trigonal Zn2Ba2O2TeSe in P3m1, No. 156; r2SCAN; phonon contribution to the Helmholtz free energy (T = 50 K): 32 meV atom⁻¹; phonon contribution to the Helmholtz free energy (T = 100 K): 27 meV atom⁻¹; phonon contribution to the Helmholtz free energy (T = 200 K): 6 meV atom⁻¹; phonon contribution to the Helmholtz free energy (T = 298 K): -27 meV atom⁻¹; phonon contribution to the Helmholtz free energy (T = 600 K): -168 meV atom⁻¹; phonon contribution to the Helmholtz free energy (T = 1000 K): -413 meV atom⁻¹
Heusler InZrCu2; r2SCAN; phonon contribution to the Helmholtz free energy (T = 50 K): 25 meV atom⁻¹; phonon contribution to the Helmholtz free energy (T = 100 K): 20 meV atom⁻¹; phonon contribution to the Helmholtz free energy (T = 200 K): -2 meV atom⁻¹; phonon contribution to the Helmholtz free energy (T = 298 K): -35 meV atom⁻¹; phonon contribution to the Helmholtz free energy (T = 600 K): -181 meV atom⁻¹; phonon contribution to the Helmholtz free energy (T = 1000 K): -435 meV atom⁻¹
monoclinic Mn3Ca2O8 in C2/m, No. 12; r²SCAN+U; phonon contribution to the Helmholtz free energy (T = 50 K): 75 meV atom⁻¹; phonon contribution to the Helmholtz free energy (T = 100 K): 74 meV atom⁻¹; phonon contribution to the Helmholtz free energy (T = 200 K): 68 meV atom⁻¹; phonon contribution to the Helmholtz free energy (T = 298 K): 56 meV atom⁻¹; phonon contribution to the Helmholtz free energy (T = 600 K): -16 meV atom⁻¹; phonon contribution to the Helmholtz free energy (T = 1000 K): -166 meV atom⁻¹
monoclinic NiCu2SiO5 in C2/m, No. 12; r²SCAN+U; phonon contribution to the Helmholtz free energy (T = 50 K): 75 meV atom⁻¹; phonon contribution to the Helmholtz free energy (T = 100 K): 74 meV atom⁻¹; phonon contribution to the Helmholtz free energy (T = 200 K): 66 meV atom⁻¹; phonon contribution to the Helmholtz free energy (T = 298 K): 51 meV atom⁻¹; phonon contribution to the Helmholtz free energy (T = 600 K): -30 meV atom⁻¹; phonon contribution to the Helmholtz free energy (T = 1000 K): -191 meV atom⁻¹
Sr2ZnZrS5 in Cmc21; r2SCAN; phonon contribution to the Helmholtz free energy (T = 50 K): 34 meV atom⁻¹; phonon contribution to the Helmholtz free energy (T = 100 K): 30 meV atom⁻¹; phonon contribution to the Helmholtz free energy (T = 200 K): 12 meV atom⁻¹; phonon contribution to the Helmholtz free energy (T = 298 K): -17 meV atom⁻¹; phonon contribution to the Helmholtz free energy (T = 600 K): -146 meV atom⁻¹; phonon contribution to the Helmholtz free energy (T = 1000 K): -378 meV atom⁻¹
orthorhombic Sc4AsTe3 in Cmmm, No. 65; r2SCAN; phonon contribution to the Helmholtz free energy (T = 50 K): 27 meV atom⁻¹; phonon contribution to the Helmholtz free energy (T = 100 K): 22 meV atom⁻¹; phonon contribution to the Helmholtz free energy (T = 200 K): 0.0 meV atom⁻¹; phonon contribution to the Helmholtz free energy (T = 298 K): -32 meV atom⁻¹; phonon contribution to the Helmholtz free energy (T = 600 K): -177 meV atom⁻¹; phonon contribution to the Helmholtz free energy (T = 1000 K): -427 meV atom⁻¹
orthorhombic NdLiP4N8 in Pnma, No. 62; r2SCAN; phonon contribution to the Helmholtz free energy (T = 50 K): 108 meV atom⁻¹; phonon contribution to the Helmholtz free energy (T = 100 K): 107 meV atom⁻¹; phonon contribution to the Helmholtz free energy (T = 200 K): 103 meV atom⁻¹; phonon contribution to the Helmholtz free energy (T = 298 K): 93 meV atom⁻¹; phonon contribution to the Helmholtz free energy (T = 600 K): 36 meV atom⁻¹; phonon contribution to the Helmholtz free energy (T = 1000 K): -88 meV atom⁻¹
cubic Cr4InCuSe8 in F-43m, No. 216; r2SCAN; phonon contribution to the Helmholtz free energy (T = 50 K): 32 meV atom⁻¹; phonon contribution to the Helmholtz free energy (T = 100 K): 28 meV atom⁻¹; phonon contribution to the Helmholtz free energy (T = 200 K): 10 meV atom⁻¹; phonon contribution to the Helmholtz free energy (T = 298 K): -19 meV atom⁻¹; phonon contribution to the Helmholtz free energy (T = 600 K): -151 meV atom⁻¹; phonon contribution to the Helmholtz free energy (T = 1000 K): -385 meV atom⁻¹